- V3W (Fm-3m), (110) surface plane, 4.3 Å thick layer: r2SCAN meta-GGA mean distance to the nearest neighbour 2.435 Å, distance between the film's outermost nuclei 1.952 Å, shortest distance between two atoms 2.427 Å
- Ge2Ti3Zr (Fmm2), under uniaxial strain of +2.4% in the [100] direction, other dimensions fixed: r2SCAN meta-GGA mean distance to the nearest neighbour 2.692 Å, shortest distance from Ge to its first shell of neighbours 2.645 Å, longest distance from Ge to its first shell of neighbours 2.775 Å
- HgO2Zn (R-3m), (11-20) surface plane, 6.4 Å thick layer: r2SCAN meta-GGA mean distance to the nearest neighbour 1.947 Å, distance between the film's outermost nuclei 5.175 Å, shortest distance between two atoms 1.933 Å
- Co3Si (P63/mmc), under uniaxial strain of +2.4% in the [0001] direction, other dimensions fixed: r2SCAN meta-GGA mean distance to the nearest neighbour 2.441 Å, shortest distance from Co to its first shell of neighbours 2.440 Å, longest distance from Co to its first shell of neighbours 2.452 Å
- Cr2HfN4V (R3m), (11-20) surface plane, 4.5 Å thick layer: r2SCAN meta-GGA (remark: doubtful) mean distance to the nearest neighbour 1.968 Å, distance between the film's outermost nuclei 3.133 Å, shortest distance between two atoms 1.775 Å
- CMo2Si2Sr (P4/mmm), +2.4% shear deformation between [100] and [001]: r2SCAN meta-GGA mean distance to the nearest neighbour 2.360 Å, shortest distance from Si to its first shell of neighbours 2.523 Å, longest distance from Si to its first shell of neighbours 2.627 Å
- AlAsInP (P3m1), in the InAlPSb lattice: r2SCAN meta-GGA mean distance to the nearest neighbour 2.580 Å, mean distance from the As site to its 4 nearest neighbours 2.634 Å
- IrCo4Ni3 (P3m1), (11-20) surface, 6.3 Å film: DFT (PBEsol) mean distance to the nearest neighbour 2.372 Å, distance between the film's outermost nuclei 5.119 Å, shortest distance between two atoms 2.302 Å
- orthorhombic barium germanate, (100) surface plane, 9.1 Å thick layer: r2SCAN meta-GGA mean distance to the nearest neighbour 1.910 Å, distance between the film's outermost nuclei 6.670 Å, shortest distance between two atoms 1.701 Å
- N3Ti2Zr (I4/mmm), under uniaxial strain of -2.25% in the [110] direction, other dimensions fixed: r2SCAN meta-GGA mean distance to the nearest neighbour 2.086 Å, shortest distance from Zr to its first shell of neighbours 2.144 Å, longest distance from Zr to its first shell of neighbours 2.223 Å
- PSi5, 2D sheet, in the As5P lattice: DFT (PBEsol) mean distance to the nearest neighbour 2.297 Å, height between the outermost atoms 3.912 Å, mean distance from the Si site to its 3 nearest neighbours 2.364 Å
- Ge3Pt2 (P63/mmc), in the Pt2Si3 lattice: r2SCAN meta-GGA mean distance to the nearest neighbour 2.463 Å, mean distance from the Ge site to its first shell of neighbours 2.515 Å
- chalcopyrite copper gallium telluride (I-42d), under uniaxial strain of +3% in the [100] direction, other dimensions fixed: HSE06 hybrid DFT mean distance to the nearest neighbour 2.636 Å, shortest distance from Te to its first shell of neighbours 2.626 Å, longest distance from Te to its first shell of neighbours 2.665 Å
- OSiZr3 (Cmcm), (100) surface plane, 5.2 Å thick layer: r2SCAN meta-GGA mean distance to the nearest neighbour 2.315 Å, distance between the film's outermost nuclei 3.885 Å, shortest distance between two atoms 2.175 Å
- CrGeMn2N (I4/mcm), (100) surface plane, 5.2 Å thick layer: DFT (PBEsol) mean distance to the nearest neighbour 1.953 Å, distance between the film's outermost nuclei 4.305 Å, shortest distance between two atoms 1.807 Å
- CrRh4 (I4/m), (110) surface, 8.4 Å film: DFT (PBEsol) mean distance to the nearest neighbour 2.545 Å, distance between the film's outermost nuclei 7.241 Å, shortest distance between two atoms 2.519 Å
- SnTiZr (I4/mmm), (100) surface plane, 4.0 Å thick layer: DFT (PBEsol) mean distance to the nearest neighbour 2.785 Å, distance between the film's outermost nuclei 2.881 Å, shortest distance between two atoms 2.630 Å
- Mo2Se6Ti (P-31m), in the Zr2TiSe6 lattice: r2SCAN+rVV10 mean distance to the nearest neighbour 2.609 Å, mean distance from the Mo site to its 6 nearest neighbours 2.611 Å
- Co2FeGa3 (P4/mmm), (001)-plane biaxial strain: +3%, cell clamped out of plane: DFT (PBEsol) mean distance to the nearest neighbour 2.503 Å, shortest distance from Fe to its first shell of neighbours 2.501 Å, longest distance from Fe to its first shell of neighbours 2.501 Å
- Bi2O6Ra (P-31m), in the RaSb2O6 lattice: HSE06 hybrid DFT mean distance to the nearest neighbour 2.131 Å, mean distance from the Bi site to its 6 nearest neighbours 2.061 Å
- Lu2Zr2Ag (I4/mmm), on the lattice of Sc2Zr2Ag: r2SCAN meta-GGA mean distance to the nearest neighbour 3.059 Å, mean distance from the Lu site to its 12 nearest neighbours 3.151 Å
- WSnS4 (C2/m), sheet, 1 layer: r2SCAN+D3(BJ) mean distance to the nearest neighbour 2.446 Å, height between the outermost atoms 3.109 Å, lattice constant a 3.357 Å, lattice constant b 6.251 Å